Computed values

brownmillerite-type AlMnCa2O5 was studied in DFT (r2SCAN) (remark: the magnetic order is undecided), where its magnetic moment equals 0.44 Bohr magnetons per atom.
Within r2SCAN+rVV10, Sc2MgO4 [#74] is found to have a magnetic moment of 0.00 Bohr magnetons per atom.
Within DFT (r2SCAN), FePd4Au3 [P4/mmm] is found to have a magnetic moment of 0.51 Bohr magnetons per atom.
Within r2SCAN+rVV10, GaBi2AgO5 [#2] is found to have a magnetic moment of 0.00 Bohr magnetons per atom.